| Formula | Space group | Functional | Result |
|---|---|---|---|
| Rb2CaPbCl6 | P21/c | r²SCAN+rVV10 | electron effective mass along [010] 0.72 m_e; electron effective mass me* at 9° from a 1.4 m_e; electron effective mass in a direction tilted 9 degrees from the perpendicular to the ab plane 2.7 m_e |
| CeN4NpRb2 | #10 | r²SCAN | electron effective mass along [010] 4.8 m_e; mn* at 7° to the bc-plane normal 8.6 m_e; electron effective mass along a direction 7° from [001] 23 m_e |
| Ag2GeS2Te | #44 | r²SCAN+rVV10 | conduction-band effective mass along a 0.072 m_e; electron effective mass along [001] 0.16 m_e; electron effective mass along [010] 0.27 m_e |
| La5O12Ta2 | #12 | r²SCAN | electron effective mass along [010] 2.9 m_e; electron effective mass along a direction 2° from [001] 8.7 m_e |
| BaO12Sc2Se4 | #2 | r²SCAN | mn* at 33° to the bc-plane normal 2.3 m_e; electron effective mass in a direction tilted 28 degrees from the perpendicular to the ab plane 2.6 m_e; me* at 17° from b 5.3 m_e |
| AgO8Pu2 | #12 | r²SCAN | electron effective mass along [010] 0.79 m_e; electron effective mass me* at 6° from a 1.1 m_e; electron effective mass in a direction tilted 6 degrees from the perpendicular to the ab plane 6.5 m_e |
| GaH4Na | #63 | r²SCAN | electron effective mass along [001] 0.40 m_e; conduction-band effective mass along a 0.93 m_e; electron effective mass along [010] 1.1 m_e |
| GaIMgO6 | #163 | r²SCAN | electron effective mass in the ab plane 0.44 m_e; electron effective mass along [001] 0.53 m_e |